Simulation summary

TPSS gives Pb2Sn2MgCdSe6 [C2] (remark: doubtful: it includes the strain energy of another functional's geometry) an energy of mixing ΔE_mix (reference states: PbSnCdSe3 and PbSnMgSe3, both in space group Imm2) of -0.910 meV per atom.